compound; space group; case; functional; remark; result
BaNiS3; P63/mmc; -; PET-OMAD-S (machine-learned potential); -; min. optical phonon freq. at Γ (imag. as negative) 37.73 cm^-1
Mg6Ga5Al; Immm; (001) surface, 6.4 Å film; hybrid DFT (HSE06); doubtful; D(E) averaged from about 0.2 eV below to about 0.2 eV above EF 0.274 states/eV per atom
ScHfRuCu; P4mm; -; DFT (r2SCAN); -; "main component Vzz of the EFG tensor at Sc -0.58 ×10²¹ V/m²; EFG asymmetry parameter η at the Sc site 0.00; magnitude of CQ(Sc) 3.08 MHz; maximum scandium nuclear quadrupole resonance (NQR) frequency 0.661 MHz; main component Vzz of the EFG tensor at Hf 4.79 ×10²¹ V/m²; EFG asymmetry parameter η at the Hf site 0.00"
ZrZn in contact with ZnO(000-1); -; -; DFT (r2SCAN); -; interfacial energy σ -2.11 J/m²
NaZn4As3; R-3m; electron transport; HSE06 + spin-orbit coupling; -; "highest power factor normalised by the relaxation time at room temperature 23 ×10¹⁰ W/(m K² s); highest power factor normalised by the relaxation time at 600 K 57 ×10¹⁰ W/(m K² s); highest power factor normalised by the relaxation time at 900 K 88 ×10¹⁰ W/(m K² s)"
MgRh6Bi4; P-6m2; -; DFT (r2SCAN); -; volume 19 Å³ per atom
Mg5In4; I4/mmm; -; DFT (r2SCAN); -; "imaginary dielectric function ε2 (interband only) at 0.5 eV 174; imaginary dielectric function ε2 (interband only) at 0.75 eV 81; imaginary dielectric function ε2 (interband only) at 1 eV 59; imaginary dielectric function ε2 (interband only) at 1.25 eV 41; imaginary dielectric function ε2 (interband only) at 1.5 eV 30; imaginary dielectric function ε2 (interband only) at 2 eV 19"
LaZn2Al2; I4/mmm; -; DFT (r2SCAN); -; "theoretical density 5.44 g/cc; energy above the convex hull of competing phases -36 meV per atom; cohesive energy per atom 3.32 eV/atom; density of states at the Fermi level 0.30 per eV per atom"
Sr6N3HCl2; P-3m1; -; DFT (r2SCAN); -; "main component Vzz of the EFG tensor at H 0.018 ×10²¹ V/m²; EFG asymmetry parameter η at the H site 0.00; magnitude of CQ(H) 0.0013 MHz; maximum hydrogen nuclear quadrupole resonance (NQR) frequency 0.001 MHz; main component Vzz of the EFG tensor at Cl 1.89 ×10²¹ V/m²; EFG asymmetry parameter η at the Cl site 0.00"
strontium manganite; P63mc; -; r2SCAN+U; -; valence-band separation Ev1 − Ev2 within the VBM spin channel 0.24 eV
InAl2BAs4; Amm2; on the lattice of InAl2BP4; BEEF-vdW; doubtful: the gap is so narrow that the bands may be crossed or inverted; calculated Eg^dir 0.150 eV
RbSb3Se5; Pnma; -; r2SCAN+rVV10; -; "shortest Sb–Se distance 2.68 Å; shortest Rb–Se distance 3.45 Å"
Co3Si; Pm-3m; -; DFT (PBEsol); -; net spin moment 0.3 μ_B/atom
TaW4; I4/m; -; hybrid DFT (HSE06); -; formation energy -0.1 eV/atom
MnAs2; I212121; -; DFT (r2SCAN); -; "theoretical density 5.07 g/cc; energy above the convex hull of competing phases 150 meV per atom; cohesive energy per atom 3.14 eV/atom"
Sc2CoAl3; P63/mmc; -; DFT (r2SCAN); -; "average Bader volume of Sc 12.1 Å³; average Bader volume of Co 25.6 Å³; average Bader volume of Al 16.4 Å³"
K3Ho3PaS8; R-3m; -; r2SCAN+rVV10 shifted to the HSE06 gap; -; "n(0) 2.11; optical dielectric constant 4.43; real part of the complex refractive index at 589 nm 2.23; birefringence Δn at long wavelengths 0.142; birefringence (λ = 589 nm) 0.239; threshold energy for direct absorption of 1 per micrometer 2.02 eV"
Ba2SrTe3; P-3m1; p-type transport; HSE06 + spin-orbit coupling; -; "highest power factor normalised by the relaxation time at room temperature 5.8 ×10¹⁰ W/(m K² s); highest power factor normalised by the relaxation time at 600 K 15 ×10¹⁰ W/(m K² s)"
EuMg5Sb4; P-3m1; -; r2SCAN+rVV10; -; net spin moment 0.7 μ_B/atom
Ca5Zn2; C2/c; -; DFT (r2SCAN); metallic, and in good metals electrons carry most of the heat; "B/G 2.48; compressional wave velocity 3.99 km s⁻¹; vt 2.04 km s⁻¹; average speed of sound 2.29 km s⁻¹; characteristic Debye temperature Θ 212 K; minimum lattice contribution to the thermal conductivity 0.43 W/(m·K)"
Cs2Al2Sb2S; C2/m; -; DFT (r2SCAN); -; hole conductivity effective mass (directional harmonic mean) 0.430 m0
La3Au3Sb4; I-43d; electron transport; r2SCAN + spin-orbit coupling; The undoped crystal's own electrons and holes change the coefficient by 10 μV/K or more up to 10¹⁸ per cm³ at 600 K and up to 10¹⁹ at 900 K, and the second set's often at heavier doping and lower temperature too. Those values hang on the gap, and on giving electrons and holes the same relaxation time. r2SCAN usually makes a gap too narrow. HSE06 gives these bands a gap of 0.77 eV; "Seebeck coefficient at room temperature and a carrier concentration of 1e+18 cm⁻³ -433 μV K⁻¹; Seebeck coefficient at room temperature and a carrier concentration of 1e+19 cm⁻³ -246 μV K⁻¹; Seebeck coefficient at room temperature and a carrier concentration of 1e+20 cm⁻³ -122 μV K⁻¹; Seebeck coefficient at room temperature and a carrier concentration of 1e+21 cm⁻³ -40 μV K⁻¹"
Ca4SbS2; Cmcm; -; r2SCAN+rVV10; -; net spin moment 0.0 μ_B/atom
Tl2MnBr3Cl; Immm; -; hybrid DFT (HSE06); -; "calculated smallest direct gap 4.10 eV; bandgap calculated with spin–orbit coupling (SOC) 3.79 eV"
beryllium selenide; P-3m1; -; rVV10; -; min. optical phonon freq. at Γ (imag. as negative) 85.87 cm^-1
RaSnF4; P4/nmm; -; r2SCAN + spin-orbit coupling; -; "spin-splitting energy ΔE (VB) 0.00 meV; spin-splitting coefficient αVB 0.00 eV Å; spin-splitting energy ΔE (CB) 0.00 meV; SOC-induced spin-splitting parameter α (conduction band) 0.00 eV Å"
La6Ir3Cu; P21/m; -; DFT (r2SCAN); -; "density of states at the Fermi energy including spin-orbit interaction 0.63 per eV per atom; cohesive energy including spin-orbit coupling 5.19 eV/atom"
Cs4MnAs2S8; P-1; -; r2SCAN+rVV10; -; "C45 -1.4 GPa; C46 1.2 GPa; C56 -1.8 GPa"
Mn2Ni9Bi; P4/mmm; -; DFT (r2SCAN); -; "average Bader volume of Mn 10.2 Å³; average Bader volume of Ni 11.8 Å³; average Bader volume of Bi 17.8 Å³"
ScHf2Zr4; R-3m; -; DFT (r2SCAN); -; (ρλ)_max (worst transport axis) 28.0 ×10⁻¹⁶ Ω m²
Ca3Ag4I10; P-1; -; DFT (r2SCAN); -; calculated band-gap energy 3.0 eV
C20H20Br4I2N4; P-1; -; r2SCAN+rVV10; -; formation energy 0.0 eV/atom